Simulation summary

Q: What does r²SCAN give for Ho3GaO6 (Cmc21)?
A: The highest LO frequency of the IR-active modes is 692 cm⁻¹.

Q: What does r²SCAN give for Mg3Se2S (Immm)?
A: The highest LO frequency of the IR-active modes is 355 cm⁻¹.

Q: What does r2SCAN and r2SCAN+rVV10 give for Rb2SiS3 (C2/m)?
A: The highest LO frequency of the IR-active modes is 626 cm⁻¹.

Task: estimate the r²SCAN result for AgGaSeS (I212121).
Answer: highest LO frequency of the IR-active modes 365 cm⁻¹